DFT results

When WBi4Ca4O13 (space group #83) is calculated with r²SCAN+rVV10, with faces that a learned potential relaxed and DFT didn't, the E_f (5 nm NP, from slabs relaxed by MLIP, not DFT) is -2.140 eV atom⁻¹.